crystal & space group & functional & M_tot [μB per formula unit] \\
\hline
NaAlSi2O6 & No. 81 & DFT (r2SCAN) & 0.00 \\